Calculated properties

Within HSE, platinum replacing hafnium in melt-quenched amorphous O-Hf (33.3 at.% Hf, balance O) (remark: this method missed its lab check; a learned potential made the glass) is found to have a σ[ε_vert(+1→0) − E_VBM] over sites of 0.39 eV, a σ[ε_vert(0→+1) − E_VBM] over sites of 0.14 eV, a σ[ε_vert(0→-1) − E_VBM] over sites of 0.28 eV, a σ[ε_vert(-1→0) − E_VBM] over sites of 0.49 eV, a σ[ε_vert(-1→-2) − E_VBM] over sites of 0.60 eV and a σ[ε_vert(-2→-1) − E_VBM] over sites of 0.28 eV.
Within HSE, phosphorus replacing oxygen in melt-quenched amorphous O-Zr (33.3 at.% Zr, balance O) (remark: this method missed its lab check; a learned potential made the glass; only 2 of 6 sites gave a value) is found to have a σ[ε_vert(+1→0) − E_VBM] over sites of 0.19 eV.
Tl on Si's site in amorphous Si2N2O was studied in HSE (remark: this method missed its lab check in oxides; a learned potential made the glass; often inside a band), where its σ[ε_vert(-1→-2) − E_VBM] over sites equals 0.55 eV.